First-principles data

r²SCAN gives scandium iridium gallium boride (Sc2Ir5GaB2) in No. 127 a real permittivity ε′ at 633 nm of 12 and an imaginary part of the dielectric constant at a wavelength of 633 nm of 20.
r²SCAN predicts that intermetallic CuAuSn3 in No. 2 has a real permittivity ε′ at 633 nm of -26 and an imaginary part of the dielectric constant at a wavelength of 633 nm of 19.
r²SCAN gives strontium zinc aluminum silicide (Sr2Zn3AlSi4) in No. 115 a real permittivity ε′ at 633 nm of 10 and an imaginary part of the dielectric constant at a wavelength of 633 nm of 14.
r²SCAN gives intermetallic Ba2Ni2Al in No. 15 a real permittivity ε′ at 633 nm of -3.3 and an imaginary part of the dielectric constant at a wavelength of 633 nm of 16.
r²SCAN+rVV10 gives La6PtSe3S2 in No. 12 a real permittivity ε′ at 633 nm of -1.2 and an imaginary part of the dielectric constant at a wavelength of 633 nm of 3.5.
r²SCAN+rVV10 gives intermetallic LaInSnBi in No. 47 a real permittivity ε′ at 633 nm of -13 and an imaginary part of the dielectric constant at a wavelength of 633 nm of 17.
r²SCAN predicts that intermetallic Mg3Pt2Zn2 in No. 12 has a real permittivity ε′ at 633 nm of -13 and an imaginary part of the dielectric constant at a wavelength of 633 nm of 6.1.
r²SCAN gives intermetallic Y3Ir2Pd in No. 65 a real permittivity ε′ at 633 nm of -6.8 and an imaginary part of the dielectric constant at a wavelength of 633 nm of 11.
r²SCAN predicts that iron gallium germanide (Fe6GaGe) in No. 187 has a real permittivity ε′ at 633 nm of -0.78 and an imaginary part of the dielectric constant at a wavelength of 633 nm of 23.
r²SCAN predicts that strontium iridium silver germanide (SrIrAgGe) in No. 129 has a real permittivity ε′ at 633 nm of -4.4 and an imaginary part of the dielectric constant at a wavelength of 633 nm of 14.
r²SCAN gives intermetallic Sc2FePd in No. 123 a real permittivity ε′ at 633 nm of -5.0 and an imaginary part of the dielectric constant at a wavelength of 633 nm of 13.
r²SCAN predicts that B2 ErZn in No. 221 has a real permittivity ε′ at 633 nm of 2.8 and an imaginary part of the dielectric constant at a wavelength of 633 nm of 18.